Calculated properties

| Formula | Space group | Theory | Remark | Result |
|---|---|---|---|---|
| V2W | Fd-3m | r²SCAN | - | real part of the dielectric function at 633 nm 17; optical dielectric constant (imaginary part, 633 nm) 36 |
| Ge13Sb17Te59Se11 glass (at.%) | - | r²SCAN+rVV10 | a learned potential made the glass; this method failed its lab check; its conductivities tend to be low | thermal conductivity (Allen-Feldman, 600 K) 0.148 W/(m·K) |
| tetragonal ordered Hf0.5Zr0.5C | P4/mmm, no. 123 | TPSS | - | enthalpy of formation -1.08 eV/atom |
| orthorhombic GaBaRbTe3 | Cmcm, no. 63 | r²SCAN+rVV10 | - | Ga–Te nearest-neighbor distance 2.58 angstrom; Ba–Te nearest-neighbor distance 3.43 angstrom; Rb–Te nearest-neighbor distance 3.66 angstrom |